Computed values

At the DFT-HSE06 level, interstitial Co in amorphous Al2O3 (mean over sites) (remark: this method failed its lab check; a learned potential made the glass) shows a U_eff (q = +2) of 3.09 eV and a U_eff (q = +1) of 1.58 eV.